## CaZn(CO3)2 [R-3]
r²SCAN results
volume of the conventional unit cell (hexagonal axes): 321.3 Å³
number of atoms in the cell: 30
volume per atom: 10.71 Å³

## zinc-blende CdSe [F-43m]
PET-OMAD-S+D3(BJ) (machine-learned potential) results
volume of the conventional unit cell: 218.0 Å³
number of formula units Z: 4
volume per atom: 27.26 Å³

## Mo2Co3Pt3 [P-4m2]
SevenNet-l3i5 (machine-learned potential) results
volume of the conventional unit cell: 110.2 Å³
number of atoms in the cell: 8

## Sn2Si3 [Cm]
PET-OMAD-S (machine-learned potential) results
unit cell volume (20 atoms): 499.8 Å³
volume per atom: 24.99 Å³

## RbOs2O6 [Fd-3m]
r²SCAN results
cell volume: 1034 Å³
number of formula units Z: 8

## tetragonal HfTi2Ni [P4/mmm]
r²SCAN results
unit cell volume (4 atoms): 65.32 Å³

## monoclinic Ho2Mn2Fe2Ge2CN [C2/m]
r²SCAN results
cell volume V: 287.2 Å³
number of atoms in the cell: 20

## Zr3Ti2VC6 [C2/m]
PET-OMAD-S (machine-learned potential) results
cell volume (24 atoms): 265.5 Å³

## hexagonal bismuth trifluoride [P63/mmc]
r²SCAN results
cell volume (8 atoms): 103.2 Å³

## monoclinic Zr2RhNi6 [C2/m]
SevenNet-l3i5 (machine-learned potential) results
unit-cell volume: 244.7 Å³
number of formula units Z: 2

## rhombohedral NiCu3Al [R3m]
EAM (force field) results
volume of the unit cell (hexagonal axes): 188.6 Å³
number of formula units Z: 3

## tetragonal La2NiP2 [I4/mmm]
HSE12s results
cell volume: 249.8 Å³
number of atoms in the cell: 10

## B2 RuTa [Pm-3m]
PW91 results
cell volume V: 32.08 Å³
number of formula units Z: 1
volume per atom: 16.04 Å³

## trirutile LiTaWO6
r2SCAN+rVV10 results
unit cell volume: 200.7 Å³
number of formula units Z: 2

## orthorhombic Li2TaNbO6 [Pmm2]
PBEsol results
unit-cell volume: 123.4 Å³
number of atoms in the cell: 10

## BN [F-43m]
r2SCAN+D3(BJ) results
unit cell volume: 46.69 Å³
number of formula units Z: 4

## tetragonal B2AsN [P-4m2]
MACE-MPA-0 (machine-learned potential) results
remark: doubtful: it relaxed to a cell whose proportions differ from the given one's by over 8%
conventional cell volume: 113.2 Å³
number of atoms in the cell: 12
volume per atom: 9.435 Å³

## orthorhombic MgNi2O3 [Immm]
r²SCAN results
volume of the conventional unit cell (Z = 2): 109.1 Å³

## ε-Cu3Sn [Cmcm]
B3LYP results
volume of the unit cell: 1220 Å³
number of atoms in the cell: 80
volume per atom: 15.25 Å³

## tetragonal Mg2SeTe [P4/mmm]
PBEsol results
unit cell volume: 92.51 Å³
number of atoms in the cell: 4
volume per atom: 23.13 Å³

## monoclinic TiCoZnSb2 [P21/m]
r2SCAN+rVV10 results
unit cell volume (20 atoms): 424.4 Å³
volume per atom: 21.22 Å³

## zinc blende manganese telluride
r2SCAN+rVV10 results
unit cell volume (8 atoms): 246.8 Å³
volume per atom: 30.85 Å³

## NaCl-type rubidium iodide
r²SCAN results
unit cell volume: 405.3 Å³
number of formula units Z: 4

## hexagonal CsTi3Bi5 [P6/mmm]
r2SCAN+D4 results
cell volume: 277.5 Å³
number of atoms in the cell: 9